Calculated properties

tetragonal BaPdSn$_{3}$ in I4mm, no. 107; PBEsol + SOC; highest phonon energy 23 meV
orthorhombic ordered ScAs$_{0.25}$P$_{0.75}$ in Cmmm, no. 65; r2SCAN; highest phonon energy 45 meV
AuCu3-type LaPb$_{3}$; r2SCAN; highest phonon energy 14 meV
tetragonal CuPN$_{2}$ in I$\bar{4}$2d, no. 122, conduction-band electrons; PBEsol on HSE06 bands + SOC; highest phonon energy 140 meV
tetragonal BaNi$_{2}$P$_{2}$ in I4/mmm, no. 139; r2SCAN; highest phonon energy 42 meV
tetragonal cadmium diarsenide in I4$_{1}$22, no. 98, conduction-band electrons; PBEsol on HSE06 bands + SOC; highest phonon energy 32 meV
CaCoIrSi2 in I-4m2; r2SCAN; highest phonon energy 56 meV
Y3IrPt2Sn3 in P-62m; r2SCAN; highest phonon energy 24 meV
ilmenite magnesium titanium trioxide, conduction-band electrons; PBEsol on HSE06 bands (remark: At their thermal speed the carriers would travel less than 0.5 nm between collisions, so transport in bands, which the calculation assumes, doesn't hold); highest phonon energy 104 meV
hexagonal V$_{3}$AlC$_{2}$ in P6$_{3}$/mmc, no. 194; r2SCAN; highest phonon energy 92 meV